Within r2SCAN, harmonic, BIBO (BIBO) (BiB3O6) is found to have a ratio of the frequencies just above and just below the lowest phonon gap in r2SCAN (1 for a gapless spectrum) of 1.02, a r2SCAN ZPE of 112.2 meV/atom and a vib. entropy (298 K, r2SCAN) of 149 J/(mol K).
Mg5Zn4Ga in P4/mmm, no. 123 was studied in r2SCAN, where its energy above the convex hull equals 71 meV/atom, its atomisation energy per atom equals 1.81 eV per atom, its D(EF) equals 0.29 per eV per atom, its unenhanced Sommerfeld coefficient γ equals 6.8 mJ/(mol K²) and its crystal density equals 4.26 g/cc.
barium metatantalate (BaTa2O6) in P63/mcm, no. 193 was studied in r2SCAN, harmonic, where its ratio of the frequencies just above and just below the lowest phonon gap in r2SCAN (1 for a gapless spectrum) equals 1.18, its r2SCAN ZPE equals 65.0 meV/atom and its vib. entropy (298 K, r2SCAN) equals 207.9 J/(mol K).
Al(IO3)3 in P63 was studied in r2SCAN, where its vibrational contribution to the entropy at 50 K equals 25 J/(mol K), its vibrational contribution to the entropy at 100 K equals 78 J/(mol K), its vibrational contribution to the entropy at 200 K equals 182 J/(mol K), its vibrational contribution to the entropy at 298 K equals 269 J/(mol K), its vibrational contribution to the entropy at 600 K equals 459 J/(mol K) and its vibrational contribution to the entropy at 1000 K equals 615 J/(mol K).